compound & symmetry & method & remark & result \\
\hline
CrMoN$_{2}$ & Pnnm, orthorhombic & DFT-LDA & doubtful: the cells may differ in a second way, such as a distortion that only some of them made, so their differences needn't come from the stated change & conventional cell volume 70.13 Å³; number of formula units Z 2 \\
PdAuAg & C2 & DFT (PBEsol) & - & conventional cell volume 191.4 Å³; number of atoms in the cell 12 \\
Li$_{2}$YLuPt$_{2}$Ge$_{2}$ & P$\bar{4}$m2, tetragonal & hybrid DFT (HSE06) & - & conventional cell volume 134.4 Å³; number of atoms in the cell 8 \\
TaVO$_{5}$ & Pnma, orthorhombic & r²SCAN+rVV10 & - & conventional cell volume 457.5 Å³; number of formula units Z 4 \\
Ni3InAl2 & P4/mmm & MACE-MPA-0 (machine-learned potential) & - & conventional cell volume 78.96 Å³; number of atoms in the cell 6 \\
ScHf$_{2}$Ru$_{3}$Si$_{3}$ & Amm2, orthorhombic & r²SCAN+rVV10 & - & conventional cell volume 276.5 Å³; number of atoms in the cell 18 \\
Li$_{2}$F & P$\bar{3}$m1, trigonal & PET-OMat-S (machine-learned potential) & - & conventional cell volume (Z = 1) 36.32 Å³; volume per atom 12.11 Å³ \\
2H-barium nickelate & - & PET-OMAD-S (machine-learned potential) & - & conventional cell volume (Z = 2) 129.9 Å³ \\